Calculations on V2Mo3 (R-3m) with DFT (r2SCAN) yield a cell volume (hexagonal axes) of 219.1 Å³ and a number of atoms in the cell of 15. Calculations on Cr2WO7 (Cm) with DFT (r2SCAN) yield a cell volume of 237.2 Å³ and a number of atoms in the cell of 20. With DFT-PBEsol, we obtain for ScInAlN3 (scandium indium aluminum nitride) (P3m1) a cell volume of 64.03 Å³ and a number of formula units Z of 1. Calculations on wurtzite gallium phosphide with DFT (r2SCAN) yield a cell volume of 82.23 Å³ and a number of atoms in the cell of 4. Calculations on the Ti-Fe compound Ti3Fe (Pm-3n) with r2SCAN+rVV10 yield a cell volume (8 atoms) of 116.6 Å³. Calculations on the Ca-Ce-Pd compound Ca3CePd4 (P4/mmm) with DFT-PBEsol yield a cell volume of 170.1 Å³ and a number of atoms in the cell of 8. Calculations on TiSiC2 (R3m) with rSCAN yield a cell volume (hexagonal axes, 12 atoms) of 140.2 Å³. With MACE-MPA-0 (machine-learned potential), we obtain for Ti3Co2In3 (P-62m) a cell volume (Z = 1) of 132.9 Å³. With r2SCAN+rVV10, we obtain for SrTlIn2 (P4/mmm) a cell volume of 112.7 Å³ and a number of atoms in the cell of 4. Calculations on YCoTiI7 (yttrium cobalt titanium iodide) (P-1) with r2SCAN+U+rVV10 yield a cell volume of 756.8 Å³, a number of atoms in the cell of 20 and a volume per atom of 37.84 Å³. With PET-OMAD-S (machine-learned potential), we obtain for Zn3Mg3Hg2Cd2Se10 (Pm) a cell volume of 517.8 Å³, a number of formula units Z of 1 and a volume per atom of 25.89 Å³. Calculations on CdMg2Zn2STe4 (Cm) with SG4 yield a cell volume of 581.0 Å³, a number of formula units Z of 2 and a volume per atom of 29.05 Å³. Calculations on BaCu3Si2 (barium copper silicide) (C2/m) with DFT (r2SCAN) yield a cell volume of 427.4 Å³, a number of atoms in the cell of 24 and a volume per atom of 17.81 Å³. Calculations on Ti5K2O8N2 (C2/m) with r2SCAN+rVV10 yield a cell volume (34 atoms) of 413.1 Å³. Calculations on NaHTe (P4/nmm) with HSE06+D3 yield a cell volume (6 atoms) of 159.6 Å³. Calculations on Mg6Cd2Ti4O7 (magnesium cadmium titanium oxide) (P-3m1) with DFT (r2SCAN) yield a cell volume of 223.2 Å³, a number of formula units Z of 1 and a volume per atom of 11.75 Å³.